DFT results

compound, symmetry, functional, logarithmic volume derivative of the magnetic moment, bulk modulus B [GPa]
tetragonal Hf4ZrCo5, P4/mmm, r2SCAN, 1.67, 146
tetragonal SrLaMnO4, I4mm, r²SCAN+U, 0.24, 148
monoclinic Sr4LaTi5O15, C2/m, r²SCAN+U, 2.38, 189
trigonal TiVMo, P3m1, r2SCAN, 9.34, 169